1. ordered Si₀.₅Ge₀.₅ [Pmna]: PET-MAD-S 1.6 (machine-learned potential) unit cell volume (8 atoms) 171.4 Å³, volume per atom 21.42 Å³
2. FeBN₂ [P6̄m2]: rVV10 cell volume (4 atoms) 44.94 Å³
3. AgCd₂NbF₆ [P3̄1m]: vdW-DF3-opt2 unit cell volume 158.1 Å³, number of atoms in the cell 10, volume per atom 15.81 Å³
4. NaTaSi₂O₇·3H₂O [P1]: r2SCAN unit cell volume 388.0 Å³, number of formula units Z 2, volume per atom 9.700 Å³
5. AsNO [P3₂]: PET-OMat-S+D3(BJ) (machine-learned potential) unit cell volume (Z = 3) 118.3 Å³
6. GaAlAsBi [R3m]: PET-OMAD-S (machine-learned potential) unit-cell volume (hexagonal axes, Z = 3) 326.7 Å³, volume per atom 27.22 Å³
7. uranium oxide telluride (UOTe) [P4/nmm]: r²SCAN+rVV10 volume of the conventional unit cell (Z = 2) 121.4 Å³, volume per atom 20.23 Å³
8. Sr₂UCu₂S₅ [C2/m]: MACE-MPA-0 (machine-learned potential) unit cell volume 438.0 Å³, number of atoms in the cell 20, volume per atom 21.90 Å³
9. stannous telluride (SnTe) [Pnma]: rVV10 volume of the conventional unit cell 272.9 Å³, number of formula units Z 4
10. Lu₂Ni₂O₇ [Fd3̄m]: LDA+U unit cell volume (88 atoms) 865.3 Å³, volume per atom 9.833 Å³
11. Si3P2 [P3m1]: r2SCAN cell volume V 212.5 Å³, number of formula units Z 2
12. magnesium carbodiimide (MgCN₂) [R3̄m]: PBEsol volume of the unit cell (hexagonal axes, Z = 3) 130.3 Å³
13. CuGa4 [Im-3m]: PBEsol unit-cell volume (Z = 2) 177.1 Å³
14. Au₈Al [C2/m]: PBEsol conventional cell volume (Z = 2) 301.8 Å³
15. KInS₂ [I4̄2d]: PBEsol cell volume 453.0 Å³, number of atoms in the cell 16
16. hafnium(IV) selenide (HfSe₂) [Fm3̄m]: LDA conventional cell volume (12 atoms) 263.9 Å³